First-principles data

Formula	Space group	Theory	Work function [eV]
Fe<sub>3</sub>Ni<sub>2</sub>(21-1) surface	C2/m	PBEsol	5.09